DFT results

BN (P63/mmc), Mn migration by the interstitial mechanism, hexagonal, charge +2, unpaired electrons: 5 | HSE06 | migration barrier in the (0 0 1) plane: 0.51 eV
4H-SiC, interstitial Zr (Zrᵢ) diffusion, net charge 0, unpaired electrons: 2 | RPA+ on HSE06's orbitals (remark: If the spin changes on the way, to 0 unpaired electrons, the barrier in r2SCAN could be as low as 1.45 eV; If the spin changes on the way, to 0 unpaired electrons, the barrier in HSE06 could be as low as 1.50 eV; this method missed its lab check) | migration barrier in the (0 0 1) plane: 2.08 eV
hexagonal La₂O₃ (P-3m1), interstitial Ag (Agᵢ) diffusion, singly positive | HSE06 | migration barrier in the (0 0 1) plane: 0.71 eV
α-quartz GeO₂, interstitial B (Bᵢ) diffusion, triply positive | r2SCAN (remark: r2SCAN's barrier changed by +0.32 eV from the smaller supercell to the larger, so it may not be converged in the cell's size; this method missed its lab check) | ΔEm ([0 0 1] direction): 0.91 eV
AlAs, diffusion of Al-site Si via Al vacancies, doubly negative | HSE06 (remark: this method missed its lab check) | migration energy for three-dimensional diffusion: 2.45 eV
Si, interstitial F (Fᵢ) diffusion, singly positive | RPA+ on HSE06's orbitals (remark: At the lowest form or the saddle a carrier is only weakly bound, and spreads over much of the supercell; HSE06's gap at that k-point is only 0.46 eV in one structure, and the RPA is unsure at small gaps; The program warned of gap_may_close; not checked against measurements) | migration energy for three-dimensional diffusion: 1.89 eV
GaP, interstitial Hf (Hfᵢ) diffusion, net charge 0, unpaired electrons: 2 | RPA+ on HSE06's orbitals | migration energy for three-dimensional diffusion: 1.27 eV